Simulation summary

Hf in contact with SiGe(001); r2SCAN; specific interfacial energy: -1.05 J/m^2
Nb3Rh in contact with GaAs(110); r2SCAN; specific interfacial energy: 0.69 J/m^2
NbSi2 in contact with AlGaAs2(110); r2SCAN; specific interfacial energy: 1.39 J/m^2
Ta in contact with ZnS(001); r2SCAN; specific interfacial energy: 0.124 J/m^2
Cr3Si in contact with Si(001), with Se segregation; r2SCAN; specific interfacial energy: 1.75 J/m^2
CoSi on Si(001), with segregated Se; r2SCAN; specific interfacial energy: 1.47 J/m^2
Rh in contact with Ga2AsP(110); r2SCAN; specific interfacial energy: -0.90 J/m^2
Tl in contact with ZnO(10-10); r2SCAN; specific interfacial energy: 0.94 J/m^2
YSi in contact with InGaP2(110); r2SCAN; specific interfacial energy: -0.33 J/m^2
Ti3Pd5 in contact with GaN(10-10); r2SCAN; specific interfacial energy: 0.58 J/m^2
PtTe2 in contact with AlGaN2(000-1); r2SCAN; specific interfacial energy: 1.80 J/m^2
ScB12 on ZnTe(001); r2SCAN; specific interfacial energy: 1.59 J/m^2
V3Rh in contact with GaAs(001); r2SCAN; specific interfacial energy: 0.70 J/m^2
Au in contact with ZnO(10-10); r2SCAN; specific interfacial energy: 1.25 J/m^2
NbGe2 on AlN(000-1); r2SCAN; specific interfacial energy: 2.56 J/m^2
VIr3 in contact with 4H-SiC(0001); r2SCAN; specific interfacial energy: 1.23 J/m^2